- Cu₂CdSnSeS₃ in Cm: r2SCAN lattice thermal conductivity in its best direction at 300 K by the Boltzmann equation in r2SCAN 5.85 W/(m K)
- CdTe₂ in Pa-3, temperature: 300: r2SCAN+rVV10 lattice thermal conductivity in its best direction at 300 K by the Boltzmann equation in r2SCAN 0.79 W/(m K), mean lattice thermal conductivity with one isotope of each element at 300 K by the Boltzmann equation in r2SCAN 0.79 W/(m K), share of the heat-carrying phonons' scattering that is by four-phonon collisions at 300 K by the Boltzmann equation in r2SCAN 13.0 %, free path beyond which half of the heat is carried at 300 K by the Boltzmann equation in r2SCAN 16.8 nm, lattice thermal conductivity along a at 300 K by the Boltzmann equation in r2SCAN 0.79 W/(m K), lattice thermal conductivity along b at 300 K by the Boltzmann equation in r2SCAN 0.79 W/(m K)
- Pr₃ScO₆ in R-3: r2SCAN lattice thermal conductivity in its best direction at 300 K by the Boltzmann equation in r2SCAN 7.79 W/(m K)
- BaMg₃Al₂Si₂O₁₀F₂ in C2, temperature: 300: r2SCAN lattice thermal conductivity in its best direction at 300 K by the Boltzmann equation in r2SCAN 5.99 W/(m K), mean lattice thermal conductivity with one isotope of each element at 300 K by the Boltzmann equation in r2SCAN 4.62 W/(m K), share of the heat-carrying phonons' scattering that is by four-phonon collisions at 300 K by the Boltzmann equation in r2SCAN 10.5 %, free path beyond which half of the heat is carried at 300 K by the Boltzmann equation in r2SCAN 9.5 nm, lattice thermal conductivity along a at 300 K by the Boltzmann equation in r2SCAN 5.91 W/(m K), lattice thermal conductivity along b at 300 K by the Boltzmann equation in r2SCAN 5.99 W/(m K)